Boltzmann equation in the hybrid HSE06 gives La2(SO4)(SeO3)2 (space group C2/c) (temperature: 300) a HSE06-BTE ⟨κ_l⟩ at 300 K of 1.14 W/(m K), a κ_L along the lowest-κ direction at 300 K (HSE06, BTE) of 1.00 W/(m K), a κ_L anisotropy (max/min) at 300 K from the HSE06 phonon BTE of 1.34, a HSE06 average phonon linewidth-to-frequency ratio at 300 K of 4.4 % and a relative coherence contribution to the lattice thermal conductivity at 300 K (HSE06) of 32 %.

r²SCAN+rVV10 predicts that LaB6(111)/TiRe(111) has an ideal work of separation (W_sep) of 3.11 J/m^2, a minimum interfacial distance of 2.13 Å and a work function of the film minus that of the substrate of -0.52 eV.

r2SCAN meta-GGA predicts that thorium dodecaboride (space group No. 225) has an unscreened free-carrier plasma energy ħω_p of 5.83 eV, a lowest plasmon energy of 1.63 eV, an above-plasmon transparency window width of 0.00 eV, a total solar absorptance of an opaque surface of 48 %, a T_vis of a 10 nm film of 31 % and a ⟨ε_2^inter⟩ (800–2500 nm) of 6.6.

r2SCAN meta-GGA predicts that ZnPb4S2Se3 (space group I-4m2) (on the lattice of ZnHg4S2Se3) has a near-Fermi-level density of states (DOS, window half-width ≈ 0.2 eV) of 0.126 states/eV per atom.

r²SCAN+rVV10 gives CaPtF6(12-32)/hexagonal BN(0001) an ideal work of separation (W_sep) of 0.22 J/m^2, a minimum interfacial distance of 2.56 Å and a potential step due to the interface dipole of 0.13 eV.

r²SCAN+rVV10 predicts that AuIn2Te (space group No. 31) has a spectral width of the indefinite-permittivity range of 0.00 eV and a ⟨ε_2^inter⟩ (800–2500 nm) of 36.

r²SCAN+rVV10 shifted to the HSE06 gap gives C3H9Br3P2 (space group No. 14) a refractive index in the long-wavelength limit of 2.00, a high-frequency dielectric constant of 4.00, a refractive index at 589 nm of 2.09, a long-wavelength Δn of 0.230, a refractive-index anisotropy at 589 nm of 0.298 and an Abbe number of 13.

r2SCAN meta-GGA gives Sr2RuTaO6 (space group C2/m) a magnetization of 0.093 T and a spin polarization at the Fermi level of -100 %.